Simulation summary

With DFT (r2SCAN), we obtain for cristobalite-type BAsO4 in I-4 (remark: signs depend on the cell's orientation) a Pockels coefficient (r13) of -1.60 pm/V, a Pockels coefficient (r63) of -1.48 pm/V, a Pockels coefficient (r51) of -1.32 pm/V and a Pockels coefficient (r41) of -1.32 pm/V. Calculations on CaMgP2Se6 in R3 with r²SCAN and r²SCAN+rVV10 (remark: signs depend on the cell's orientation) yield a Pockels coefficient (r22) of 1.62 pm/V, a Pockels coefficient (r33) of -0.95 pm/V, a Pockels coefficient (r11) of 0.24 pm/V, a Pockels coefficient (r41) of 0.06 pm/V, a Pockels coefficient (r13) of 0.03 pm/V and a Pockels coefficient (r51) of 0.02 pm/V.